DFT results

We ran DFT (r2SCAN) on Ta2CuAu (space group Pmm2) and found that its electric field gradient (EFG) Vzz at copper nuclei is -1.35 ×10²¹ V/m², its η of the EFG at Cu is 0.91, its abs(CQ) for Cu is 7.20 MHz and its maximum copper nuclear quadrupole resonance (NQR) frequency is 4.07 MHz.
We ran DFT (r2SCAN) on Sc8C3As2 (space group C2/m, #12) and found that its N(EF) is 0.59 per eV per atom.